Calculated properties

Calculations on Sc2InAlN4 (Pm) with LDA (remark: doubtful) yield a hole effective mass m_h* harmonically averaged over directions of 1.093 m₀.

Calculations on LiZrIrSi (F-43m) with GGA-PBEsol yield a hole effective mass m_h* harmonically averaged over directions of 0.675 m₀, a Hill-averaged shear modulus G_H of 80.54 GPa, a polycrystalline Young's modulus (Hill) of 208.9 GPa, a c11 of 244.3 GPa and a c12 of 134.7 GPa.

With GGA-PBEsol, we obtain for a free-standing 2D crystal of ordered InSe0.75S0.25 a hole effective mass m_h* harmonically averaged over directions of 3.908 m₀.

Calculations on AgAlZrSe4 (I-4) with SCAN yield a hole effective mass m_h* harmonically averaged over directions of 1.271 m₀.

Calculations on ordered Sn0.1Si0.9 (I-4) with LDA yield a hole effective mass m_h* harmonically averaged over directions of 0.211 m₀.

Calculations on Ga2AlPAs2 (I-4m2) with GGA-PBEsol yield a hole effective mass m_h* harmonically averaged over directions of 0.171 m₀.

With LDA, we obtain for KNaSrCaBr6 (R3) a hole effective mass m_h* harmonically averaged over directions of 0.951 m₀ and a mixing energy relative to KNaSr2Br6 and KNaCa2Br6 in the R3 structure of 3.223 meV per atom.

Calculations on InBN2 (P-4m2) with mBEEF yield a hole effective mass m_h* harmonically averaged over directions of 0.369 m₀.